Simulation summary

Formula, Symmetry, Method, Calculated band gap by HISS [eV], Calculated excess of the least direct gap over the band gap by HISS [eV]
Cd3In2P4S4Si2, P-4, HISS, 3.01, 0.00